Computed values

BaSr3Pt (I4mm)
functional: r2SCAN+rVV10
remark: metallic, and in good metals electrons carry most of the heat
ratio of bulk modulus to shear modulus: 1.44
longitudinal elastic wave velocity (vl): 2.74 km s⁻¹
shear wave velocity: 1.65 km s⁻¹
average sound velocity: 1.82 km s⁻¹
Debye temperature θD: 151 K
κph,min: 0.26 W/mK